Computed values

Calculations on PbB2O3F2 in #157 with r2SCAN yield a rms displacement at 298 K (F, c) of 0.085 Å and a rms displacement at 298 K (F, perpendicular to c) of 0.094 Å.
With LDA, we obtain for Fe3GaPb2 in #191 (remark: doubtful: it includes the strain energy of another functional's geometry) a formation energy of 0.25 eV/atom.